Simulation summary

Formula & Symmetry & System & Functional & Result \\
\hline
Ba3Rh2Sn4 & C2/m & - & r2SCAN & enthalpy of formation -0.69 eV atom⁻¹ \\
Sc2WOs3 & P63/mmc & (10-12) surface & LDA & electron work function 4.24 eV \\
Fr2NpF6 & P-3m1 & - & r2SCAN & computed energy gap 1.98 eV \\
Sc3RuAl3Sn2 & P-62m & 99Ru Mössbauer spectrum & r2SCAN & δ_IS (Ru, rel. to Ru metal) -0.14 mm/s; electric quadrupole interaction parameter eQV_zz for ruthenium -0.04 mm/s; principal component of the electric field gradient at the ruthenium site -0.52 ×10²¹ V/m²; EFG asymmetry parameter η at the Ru site 0.00 \\